{"formula": "Ag2Cr2PdS6", "sg": "C2/m, No. 12", "case": "at 300 kelvin", "xc": "DFT (r2SCAN)", "frequency below which heat is carried (50%) [cm-1]": 88, "frequency below which heat is carried (90%) [cm-1]": 165}
{"formula": "NaZn2InTe4", "sg": "I-42m", "xc": "HSEsol", "volume [Å³/atom]": 32.1}
{"formula": "Ba5Ge3", "sg": "P4/ncc, No. 130", "xc": "DFT (r2SCAN)", "interband ε2 (0.5 eV)": 12, "interband ε2 (0.75 eV)": 9.9, "interband ε2 (1 eV)": 13, "interband ε2 (1.25 eV)": 12, "interband ε2 (1.5 eV)": 12, "interband ε2 (2 eV)": 15}
{"formula": "Cu2GeS4Sr", "sg": "Pmn21, No. 31", "xc": "DFT (r2SCAN)", "band centre from the valence band top (filled shells, S 3p) [eV]": -3.69}